Calculated properties

We ran PET-OMat-S (machine-learned potential) on Hf2NiRh (P4/mmm) and found that its unit cell volume is 66.91 Å³ and its number of atoms in the cell is 4.

We ran SevenNet-0+D3(BJ) (machine-learned potential) on YSeCl (Pmmn) and found that its unit cell volume (Z = 2) is 167.0 Å³ and its volume per atom is 27.84 Å³.

When MnFeCo2Ni4 (Pmm2) is calculated with PET-OMat-S (machine-learned potential), the unit cell volume (Z = 1) is 88.90 Å³.

We ran DFT-LDA on ordered Cs1.5Rb0.5AuAs0.5P0.5 (Pm, No. 6) and found that its unit cell volume is 253.8 Å³ and its number of atoms in the cell is 8.

When Mg2PbZnTe4 (Pm) is calculated with SevenNet-l3i5 (machine-learned potential), the unit cell volume (Z = 1) is 287.3 Å³ and the volume per atom is 35.91 Å³.

We ran vdW-DF2 on Zr2CSn (R-3m, No. 166) and found that its unit cell volume (hexagonal axes, Z = 3) is 234.7 Å³ and its volume per atom is 19.55 Å³.

We ran r²SCAN on LiCuGeSe3 (P1, No. 1) and found that its unit cell volume is 268.0 Å³ and its number of atoms in the cell is 12.

When SnGeS4 (P2/m) is calculated with PET-OMAD-S+D3(BJ) (machine-learned potential), the unit cell volume is 117.1 Å³, the number of atoms in the cell is 6 and the volume per atom is 19.52 Å³.

When spinel CdFe2O4 (Fd-3m) is calculated with r²SCAN, the unit cell volume is 661.4 Å³ and the number of atoms in the cell is 56.

We ran GGA-PBEsol on GaAs (Cmc21) and found that its unit cell volume (Z = 4) is 181.3 Å³.

We ran GGA-PBEsol on SrSn4Se2S3 (Imm2, No. 44) and found that its unit cell volume is 510.4 Å³, its number of formula units Z is 2 and its volume per atom is 25.52 Å³.

We ran GGA-PBEsol on TeSe2 (P41212, No. 92) and found that its unit cell volume is 352.2 Å³, its number of formula units Z is 4 and its volume per atom is 29.35 Å³.

We ran MACE-MPA-0+D3(BJ) (machine-learned potential) on AgLi3H8N4 (I-4, No. 82) and found that its unit cell volume (Z = 2) is 277.8 Å³ and its volume per atom is 8.680 Å³.

When SrPd2Ge2 (I4/mmm) is calculated with SevenNet-l3i5 (machine-learned potential), the unit cell volume is 204.7 Å³ and the number of atoms in the cell is 10.

We ran GGA-PBEsol on La2Co2PbGe3Si2 (Ima2, No. 46) and found that its unit cell volume (Z = 4) is 748.5 Å³.

When Zr6GaSi (zirconium gallium silicide) (Pm-3, No. 200) is calculated with DFT-LDA, the unit cell volume (8 atoms) is 154.3 Å³ and the volume per atom is 19.28 Å³.

When Ta2PdSi2 (tantalum palladium silicide) (P4/mbm, No. 127) is calculated with BEEF-vdW, the unit cell volume is 153.0 Å³ and the number of atoms in the cell is 10.

When TiRuNbN3 (titanium ruthenium niobium nitride) (P3m1, No. 156) is calculated with GGA-PBE, the unit cell volume is 61.27 Å³, the number of atoms in the cell is 6 and the volume per atom is 10.21 Å³.

When NbMoTe4 (C2/m) is calculated with r²SCAN+rVV10, the unit cell volume is 324.0 Å³ and the number of atoms in the cell is 12.

When Mg2Zn4Se5Te (Cm, No. 8) is calculated with r²SCAN, the unit cell volume is 596.5 Å³, the number of atoms in the cell is 24 and the volume per atom is 24.86 Å³.

When SnSiGe2 (P3m1, No. 156) is calculated with MACE-MPA-0 (machine-learned potential), the unit cell volume is 303.1 Å³ and the number of formula units Z is 3.

When La6TiRu2N9 (lanthanum titanium ruthenium nitride) (Immm, No. 71) is calculated with r²SCAN, the unit cell volume (36 atoms) is 558.4 Å³ and the volume per atom is 15.51 Å³.

We ran r²SCAN+rVV10 on Y2MgTe4 (Pnma) and found that its unit cell volume (Z = 4) is 967.1 Å³ and its volume per atom is 34.54 Å³.

We ran GGA-PBEsol on zinc-blende cadmium telluride (F-43m, No. 216) and found that its unit cell volume (8 atoms) is 274.9 Å³ and its volume per atom is 34.37 Å³.

When CuHgF3 (P-1) is calculated with r²SCAN, the unit cell volume (10 atoms) is 158.0 Å³.

We ran r²SCAN on MoFe2Pt3 intermetallic (P4/mmm, No. 123) and found that its unit cell volume is 85.86 Å³ and its number of formula units Z is 1.

We ran r²SCAN+U on Mn2HfGe4O12 (P4/nbm) and found that its unit cell volume (38 atoms) is 454.1 Å³ and its volume per atom is 11.95 Å³.

We ran r²SCAN on Ta24W7Fe (Fmmm) and found that its unit cell volume (128 atoms) is 2213 Å³ and its volume per atom is 17.29 Å³.

When Ru4Ge3Si (R3, No. 146) is calculated with GGA-PBE, the unit cell volume (hexagonal axes) is 343.3 Å³ and the number of formula units Z is 3.

When Na6O(AsO4)I (F-43m, No. 216) is calculated with r²SCAN, the unit cell volume is 889.2 Å³ and the number of atoms in the cell is 52.

When Sc3AlN4 (scandium aluminum nitride) (C2/m, No. 12) is calculated with DFT-LDA, the unit cell volume is 163.6 Å³, the number of formula units Z is 2 and the volume per atom is 10.23 Å³.

We ran PET-OMat-S (machine-learned potential) on MgZn3O4 (P3m1) and found that its unit cell volume is 98.91 Å³ and its number of atoms in the cell is 8.